DFT results

At the r²SCAN level, Ba2GeTe4 (space group P2_1/m, monoclinic) shows a volume of the unit cell of 544.2 Å³, a number of formula units Z of 2 and a volume per atom of 38.87 Å³. According to PET-OMat-S (machine-learned potential), V3Re (space group P4/mmm) has a volume of the unit cell (Z = 1) of 54.79 Å³. At the SCAN level, Mo4SiGe (space group I422, tetragonal) shows a volume of the unit cell of 177.0 Å³, a number of formula units Z of 2 and a volume per atom of 14.75 Å³. At the PBEsol level, MnPd8 (space group I4/mmm, tetragonal) shows a volume of the unit cell (18 atoms) of 259.9 Å³. According to r²SCAN, Ruddlesden–Popper Na2Gd2Ti3O10 has a volume of the unit cell of 408.7 Å³ and a number of formula units Z of 2. At the r²SCAN level, Sr4Mg4GaSiSn2 (space group Pm, monoclinic) shows a volume of the unit cell of 342.5 Å³, a number of atoms in the cell of 12 and a volume per atom of 28.54 Å³. At the PET-OMAD-S (machine-learned potential) level, Hf2ZrTiO8 (space group I-42m) shows a volume of the unit cell of 258.3 Å³ and a number of atoms in the cell of 24. At the PBEsol level, Lu4Hf6Ga2N5 (space group C2/m, monoclinic) shows a volume of the unit cell (Z = 2) of 533.5 Å³ and a volume per atom of 15.69 Å³. At the PBEsol level, In5BAs2Sb4 (space group P3m1, trigonal) shows a volume of the unit cell of 361.3 Å³, a number of atoms in the cell of 12 and a volume per atom of 30.11 Å³. According to r²SCAN, Ca2RhSnGe (space group C2/m, monoclinic) has a volume of the unit cell of 468.2 Å³, a number of atoms in the cell of 20 and a volume per atom of 23.41 Å³. At the PBEsol level, GeSeS (space group P4/mbm, tetragonal) shows a volume of the unit cell of 240.4 Å³ and a number of formula units Z of 4. At the PBEsol level, Ni3Fe (space group C2/m, monoclinic) shows a volume of the unit cell of 84.66 Å³ and a number of formula units Z of 2. At the HSE06 level, ReCo3 (space group P63/mmc) (remark: doubtful) shows a volume of the unit cell (8 atoms) of 97.94 Å³. At the r²SCAN level, Na2PtTeO6 (space group P-31c, trigonal) shows a volume of the unit cell (Z = 2) of 250.6 Å³. According to PBEsol, Y2CoCrO6 (space group R-3, rhombohedral) has a volume of the unit cell (hexagonal axes, 30 atoms) of 308.5 Å³ and a volume per atom of 10.28 Å³. At the HSE06 level, SnZnSeTe (space group Pm, monoclinic) shows a volume of the unit cell (4 atoms) of 124.1 Å³ and a volume per atom of 31.02 Å³. According to r²SCAN, Rh3S4 (space group C2/m, monoclinic) has a volume of the unit cell of 227.8 Å³ and a number of formula units Z of 2. According to PBE, tetragonal tungsten disilicide (space group I4/mmm, tetragonal) has a volume of the unit cell of 81.93 Å³ and a number of formula units Z of 2. According to MACE-MPA-0 (machine-learned potential), LaPdIn2Si (space group Imm2, orthorhombic) has a volume of the unit cell of 225.0 Å³ and a number of atoms in the cell of 10. According to HSE06, ordered In0.5Ga0.5P0.5As0.5 (space group P222_1, orthorhombic) has a volume of the unit cell (8 atoms) of 192.3 Å³ and a volume per atom of 24.04 Å³. At the r²SCAN level, Ti4VGe3 (space group I4/mcm, tetragonal) shows a volume of the unit cell (32 atoms) of 493.1 Å³. At the PBEsol level, HfGeSi (space group C2/c) shows a volume of the unit cell (Z = 4) of 197.5 Å³. According to PBEsol, Pb5S2I6 (space group C2/m, monoclinic) has a volume of the unit cell (Z = 2) of 909.2 Å³. At the r²SCAN level, AgBiOF2 (space group Cmcm, orthorhombic) shows a volume of the unit cell of 308.8 Å³ and a number of atoms in the cell of 20. According to Stillinger-Weber (force field), zinc-blende ZnSe (space group F-43m) has a volume of the unit cell (8 atoms) of 182.2 Å³. At the r²SCAN level, Ag2MgGeSeTe3 (space group Cm, monoclinic) shows a volume of the unit cell (16 atoms) of 485.9 Å³. According to PET-OMAD-S (machine-learned potential), AgCu2Sn (space group P-6m2, hexagonal) has a volume of the unit cell of 69.11 Å³, a number of formula units Z of 1 and a volume per atom of 17.28 Å³. At the HSE06 level, LiAg3Cl4 (space group I-42m, tetragonal) shows a volume of the unit cell of 410.0 Å³, a number of atoms in the cell of 16 and a volume per atom of 25.62 Å³. According to r²SCAN, Y3HfZn4 (space group P4/mmm) has a volume of the unit cell of 170.0 Å³, a number of atoms in the cell of 8 and a volume per atom of 21.25 Å³. At the r²SCAN level, Ti2Ag (space group I4/mmm, tetragonal) shows a volume of the unit cell (Z = 2) of 103.1 Å³. At the PBE level, Ti2CP (space group P6_3/mmc, hexagonal) shows a volume of the unit cell of 101.0 Å³, a number of atoms in the cell of 8 and a volume per atom of 12.63 Å³. At the rev-vdW-DF2 level, Lu2O2IBr (space group R-3m, rhombohedral) shows a volume of the unit cell (hexagonal axes) of 761.0 Å³ and a number of formula units Z of 6.